Simulation summary

- hexagonal Mo₂FeCo₃ (P6₃/mmc): r²SCAN heat of formation 0.1 eV atom⁻¹
- hexagonal BaV₆O₁₁ (P6₃/mmc): HSEsol heat of formation -2.8 eV atom⁻¹
- orthorhombic BaCa₂Zn₁₁ (Immm): SevenNet-0 (machine-learned potential) heat of formation -0.2 eV atom⁻¹
- triclinic C₁₆H₁₀ClCuN₅O (P1̄): r2SCAN+rVV10 heat of formation 0.0 eV atom⁻¹
- KVO2(OH)2 (P21): r²SCAN heat of formation -1.9 eV atom⁻¹
- tetragonal Fe₄Co₃Rh (P4/mmm): r²SCAN heat of formation -0.2 eV atom⁻¹
- tetragonal Y₂MgRh₅Si₂ (P4/mbm): r²SCAN heat of formation -1.0 eV atom⁻¹
- monoclinic MoNb₂Si₃Ge₃ (C2): AM05 (remark: doubtful: it includes the strain energy of another functional's geometry) heat of formation -0.5 eV atom⁻¹
- orthorhombic CsGeB₃O₇ (Pna2₁): vdW-DF2 heat of formation -2.4 eV atom⁻¹
- triclinic InTi₃N₅ (P1̄): r²SCAN heat of formation -1.3 eV atom⁻¹
- tetragonal HfCo₂B₂ (I4/mmm): MACE-MPA-0 (machine-learned potential) heat of formation -0.7 eV atom⁻¹
- trigonal PuMg₂Bi₂ (P3̄m1): r2SCAN+rVV10 heat of formation -0.5 eV atom⁻¹
- orthorhombic TiPt₅ (Cmmm): r²SCAN heat of formation -0.7 eV atom⁻¹
- Ce2HS2F (P-6m2): r²SCAN heat of formation -2.5 eV atom⁻¹
- trigonal YMg₃AsP₂ (P3̄m1): r2SCAN+rVV10 heat of formation -1.1 eV atom⁻¹
- monoclinic Ba₂Cu₂NpSe₅ (C2/m): r2SCAN+rVV10 heat of formation -1.6 eV atom⁻¹
- trigonal FrFeMo₂O₈ (P3̄): r2SCAN+U heat of formation -2.0 eV atom⁻¹
- AgCoF3 (R-3c): r2SCAN+U heat of formation -1.9 eV atom⁻¹
- hexagonal SrCuBi (P6̄m2): HSE heat of formation -0.6 eV atom⁻¹
- triclinic TlPuH₂Cl₈ (P1̄): r2SCAN+rVV10 heat of formation -1.3 eV atom⁻¹
- Na2MnPuSe4 (P2/m): r²SCAN heat of formation -1.4 eV atom⁻¹
- orthorhombic OsSi₂ (Cmce): r²SCAN heat of formation -0.5 eV atom⁻¹; vs experimental value: formation enthalpy = -114.7 kJ/mol
- triclinic TlInH₂S₂ (P1̄): MACE-MPA-0+D3(BJ) (machine-learned potential) (remark: doubtful: it relaxed to a cell whose proportions differ from the given one's by over 8%) heat of formation -0.3 eV atom⁻¹
- tetragonal Sr₃LaO₄ (P4/nmm): r²SCAN heat of formation -3.0 eV atom⁻¹
- hexagonal VCo₃ (P6₃/mmc), structure from r2SCAN relaxation: RPA (remark: from ferromagnetic hcp Co) heat of formation -0.1 eV atom⁻¹
- Ag2SnGeTe4 (Fmm2): GGA-PBEsol heat of formation 0.0 eV atom⁻¹
- tetragonal Sc₄SiGeS₂ (I4̄m2): r2SCAN+SOC heat of formation -1.5 eV atom⁻¹
- C15H10ClFO (P-1): r2SCAN+rVV10 heat of formation -0.1 eV atom⁻¹
- orthorhombic CuBe₂AlTe₄ (Pmn2₁): r2SCAN+rVV10 heat of formation -0.4 eV atom⁻¹
- orthorhombic LaSBr (Pbca): r²SCAN heat of formation -2.4 eV atom⁻¹
- orthorhombic CuAuAl (Ama2): r²SCAN heat of formation -0.3 eV atom⁻¹
- rhombohedral K₂PdPt₃S₆ (R3̄m): optB86b-vdW heat of formation -0.7 eV atom⁻¹